Simulation summary

We ran DFT-r2SCAN on hollandite TiO2 (I4/m) and found that its enthalpy of formation is -3.26 eV atom⁻¹. Experimentally, TiO2 (phase not stated) has a formation enthalpy of -944.7 kJ/mol (298 K).